DFT results

- rock-salt AlN, [111] axis strained uniaxially by -1.6%: HSE06+BSE n<sub>BSE</sub>(589 nm) 2.347; vs measured: unstrained AlN (phase not stated): refractive index 2.2 (single crystal, approximate, nearly constant over 400-600 nm)